DFT results

Formula  Symmetry  Functional  Remark  Result
copper cadmium hafnium selenide (Cu2CdHfSe4)  No. 121  r²SCAN  -  magnetic moment per formula unit 0.00 μB
Mo3ON  No. 164  r²SCAN  -  total spin moment per formula unit 0.00 μB
Co2FeSi  Fm-3m  HSEsol  -  net moment 6.0 μB/formula unit
K2MgPuSe4  P2/m  r2SCAN+rVV10  -  magnetic moment 0.00 μB per formula unit
CsBrCl4  I4/mcm  r2SCAN+rVV10  -  total spin moment 0.00 μB per formula unit
copper gold selenide (CuAuSe4)  No. 11  GGA-PBE  -  magnetic moment 0.00 μB/formula unit
La4Pd3Cu intermetallic  No. 25  LDA  -  net magnetic moment 0.00 μB/formula unit
lanthanum vanadium arsenide (LaVAs3)  No. 57  r²SCAN  -  net magnetic moment 0.00 μB/formula unit
thallium hafnium fluoride (TlHfF7)  No. 4  r²SCAN  -  net moment per formula unit 0.00 μB
hafnium zirconium chromium nitride (HfZrCrN3)  No. 107  r²SCAN  another spin order may be lower  total magnetic moment per formula unit 2.89 μB
Cs2RhOCl5  Cmcm  r2SCAN+rVV10  -  magnetic moment per formula unit 0.00 μB
Ru2CoPtNi2Al6  No. 107  optB88-vdW  -  net moment 0.39 μB per formula unit
cubic perovskite KNiF3  -  HSE  -  total spin moment per formula unit 0.00 μB
Ti4MnBi2 intermetallic  No. 140  rMS-RPBEl  -  magnetic moment 0.48 μB per formula unit
calcium scandium silicide (CaSc2Si2)  No. 139  r²SCAN  -  net moment per formula unit 0.00 μB
Sr2ZnO2Br2  P21/m  HSEsol  -  net moment 0.00 μB/formula unit